We ran SevenNet-l3i5+D3(BJ) (machine-learned potential) on Sb2Se2Te (R3m) (+2.4% uniaxial strain along [1-100], other dimensions held) and found that its frequency of the lowest Γ-point optical mode (negative values denote imaginary frequencies) is 34.66 1/cm.

When Cd3MgS2Se2 (R3m, rhombohedral) is calculated with PBEsol, the frequency of the lowest Γ-point optical mode (negative values denote imaginary frequencies) is 28.59 1/cm.